At the PBEsol level, ordered Ge0.125Si0.875 (space group #160) (remark: without LO-TO splitting) shows a maximum zone-center phonon frequency (no LO-TO splitting) of 500 cm^-1.
At the r2SCAN+U fit to orders, Monte Carlo level, FeMoO3 (space group #62) (transition: Curie) shows a TC (energy-mapping method) of 222 K.
According to LDA, SrSnO2 (space group #99) has a lowest optical-branch frequency at the BZ center (negative for an imaginary mode) of 141.9 cm^-1.
At the r2SCAN level, Ca3Cu2Si2 (space group #71) shows a magnetization M of 0.0 Bohr magnetons per atom.
At the LDA level, a C dopant on a N site (next to 2 Al and 2 In) in In2Ga2AlN5 (space group #44) (with 10% carbon) shows a calculated max. energy gap near EF of 1.053 eV and a calculated energy gap between occupied and unoccupied states of 0.000 eV.
At the rSCAN level, WTiO4 (space group #119) ((001) biaxial strain, ε = -1.5%) shows a DOS near EF (about ±0.2 eV) of 0.264 states/eV per atom, an energy difference ΔE with respect to the unstrained lattice of 13.04 meV atom⁻¹ and a ⟨σ∥⟩ (tension positive) of -12.60 GPa.
At the PBE level, ZnSiN2 (space group #166) ((0001) biaxial strain, ε = -1.6%) shows a volume of 9 Å³ per atom.
In experiments on ZnS (F-43m), the band gap is 3.6 eV (β, 0 K). According to derived from HSE06 and from r2SCAN's bands fitted to HSE06's (with spin-orbit coupling), sphalerite (ZnS) (temperature: 300, bands: hse06, carriers: holes, doping: 19) has a calculated Eg^SOC of 3.26 eV.